Simulation summary

DFT-r2SCAN gives the sodium calcium lanthanum hydride NaCaLaH<sub>6</sub> (#143) a V/N of 12.7 Å³/atom.